First-principles data

Y₂TeSe (P4mm), chlorine substituting for tellurium, on 1 of 8 sublattice sites by r²SCAN -> density of states within about 0.4 eV of the Fermi level 0.473 states/eV per atom
V₅Cr (Cmmm) by r2SCAN + SOC -> spin magnetisation 0.11 T
m-HfO₂, sulfur–fluorine defect pair (S_O–Fᵢ) by r²SCAN (remark: S_O–F_i(+3) can rearrange into a lower defect; S_O–F_i can rearrange into a lower defect; the host may rearrange around S_O–F_i(+3)) -> transition level above valence band (+3/+2) 0.61 eV
Cs2AuH2 (I4/mmm), (211) surface by r2SCAN+rVV10 -> surface energy 0.24 J/m²
Y₂B₃C₂ (Cmmm), XPS C 1s signal by HSE -> binding energy from the Fermi level 281.79 eV
NaUO₄ (R3̄m), +1.2% equibiaxial strain in (0001) by GGA-PBEsol -> density of states within about 0.2 eV of the Fermi level 0.408 states/eV per atom, energy relative to the unstrained cell 3.620 meV/atom, mean in-plane stress, positive in tension 3.488 GPa
SrRuGe (P4/nmm) by r²SCAN -> formation energy -0.53 eV per atom
LiZr₃Ir₄ (I4/mmm) by r²SCAN -> colour CIELAB (L*) 76, colour CIELAB (a*) 3, colour CIELAB (b*) 2, colour CIELAB (C*) 4